{"compound": "CaLa4As5", "space_group": "Immm", "method": "r²SCAN+rVV10", "wavelength (dip in reflectance) [nm]": 610, "reflectance (dip in reflectance) [%]": 27}
{"compound": "MgCu4Al8", "space_group": "I4/mmm", "method": "DFT (r2SCAN)", "wavelength (dip in reflectance) [nm]": 670, "reflectance (dip in reflectance) [%]": 72}